Calculated properties

- thallium neodymium oxide TlNdO3 (Ibca): r²SCAN unit cell volume 1297 Å³, number of formula units Z 16
- magnesium iridium palladium germanide Mg4IrPdGe2 (P-6m2): HISS volume of the unit cell (Z = 1) 138.4 Å³
- Ca-Zn-Sn compound CaZn2Sn2 (Fmmm): PBEsol (remark: doubtful: it relaxed to a cell whose proportions differ from the given one's by over 8%) unit cell volume (20 atoms) 456.7 Å³, volume per atom 22.84 Å³
- Sn3Si8Ge (P31m): PBEsol unit cell volume 282.2 Å³, number of formula units Z 1, volume per atom 23.52 Å³
- nickel platinum tantalum telluride NiPtTaTe2 (Pnma): r²SCAN+rVV10 unit cell volume 419.2 Å³, number of formula units Z 4
- copper aluminum gallium telluride Cu2AlGaTe4 (Pc): r²SCAN unit cell volume 438.0 Å³, number of formula units Z 2
- thallium gadolinium iodide Tl3GdI6 (C2): r²SCAN+rVV10 unit cell volume 890.0 Å³, number of atoms in the cell 20
- LaY2P3 (P63/mmc): r²SCAN+rVV10 cell volume 290.0 Å³, number of formula units Z 2
- Na3Au3Sb2 (R-3m): PBE cell volume (hexagonal axes) 618.1 Å³, number of formula units Z 3
- scheelite CaWO4: mBEEF unit cell volume (Z = 4) 325.4 Å³, volume per atom 13.56 Å³
- scandium molybdenum rhenium oxide Sc15Mo8ReO48 (Fmm2): HSEsol cell volume 3266 Å³, number of formula units Z 4
- Ag-Pb compound Ag7Pb (Fm-3m): r²SCAN+rVV10 cell volume (32 atoms) 583.4 Å³, volume per atom 18.23 Å³
- hafnium gallium carbide Hf5Ga2C3 (R-3m): r²SCAN unit cell volume (hexagonal axes) 464.7 Å³, number of formula units Z 3
- zinc bismuth sulfide ZnBi2S4 (P-3m1): r²SCAN+D3(BJ) volume of the conventional unit cell (Z = 2) 365.6 Å³, volume per atom 26.11 Å³
- Y4InZn (P4/mmm): OFR2 cell volume 161.1 Å³, number of atoms in the cell 6, volume per atom 26.86 Å³
- lead zirconium hafnium oxide Pb2ZrHfO6 (Pmm2): PBEsol volume of the conventional unit cell 142.6 Å³, number of formula units Z 1
- EuMoC4 (Pbam): PBE+U volume of the unit cell (24 atoms) 292.1 Å³
- Mg-Li compound MgLi2 (Fd-3m): PET-MAD-S 1.6 (machine-learned potential) unit cell volume 477.6 Å³, number of formula units Z 8, volume per atom 19.90 Å³
- Hf2N2Se (Immm): r²SCAN cell volume 173.4 Å³, number of formula units Z 2, volume per atom 17.34 Å³
- Na2MgZrSeS3 (P1): PET-OMAD-S (machine-learned potential) unit cell volume 327.9 Å³, number of atoms in the cell 16
- In3NP2 (P3m1): PBEsol unit-cell volume 131.4 Å³, number of formula units Z 1
- tin germanide Sn7Ge3 (P2_1): r²SCAN unit cell volume (20 atoms) 625.4 Å³, volume per atom 31.27 Å³
- tin platinum selenide SnPt2Se6 (P-3m1): PBE+D3(BJ) volume of the conventional unit cell 194.7 Å³, number of formula units Z 1
- V-Ni compound VNi5 (P-1): HSE06 unit cell volume 63.94 Å³, number of atoms in the cell 6, volume per atom 10.66 Å³
- orthorhombic GeS: rVV10 unit cell volume 177.2 Å³, number of atoms in the cell 8
- Mg-Zn-In compound Mg12Zn2In5 (C2/m): r²SCAN unit cell volume 846.6 Å³, number of atoms in the cell 38
- ZrGeSi2O8 (C2): PBEsol unit cell volume 405.3 Å³, number of atoms in the cell 24
- Mg2Sb4SiBr8 (P3m1): r²SCAN+rVV10 conventional cell volume 969.3 Å³, number of formula units Z 2
- C15H13Cl2NOS (P-1): r²SCAN+rVV10 cell volume V (66 atoms) 689.0 Å³
- rubidium cesium oxide RbCsO6 (Cmmm): HSE03 unit cell volume 331.5 Å³, number of atoms in the cell 16
- rock-salt CoO: PBEsol (remark: not the ground state) cell volume (Z = 4) 71.95 Å³
- Mg-Ga compound Mg3Ga2 (Immm): r²SCAN unit cell volume (10 atoms) 200.3 Å³